| crystal | symmetry | functional | volume of the conventional unit cell [Å³] | number of formula units Z | volume per atom [Å³] |
|---|---|---|---|---|---|
| C4H15NO12Si5 | P21 | r²SCAN+rVV10 | 694.9 | 2 | 9.390 |